First-principles data

In experiments on WMgO4 (P2/c), the formation enthalpy is -366.3 kcal/mol (298 K).
Task: estimate the r²SCAN result for monoclinic WMgO4.
Answer: energy of formation -2.7 eV/atom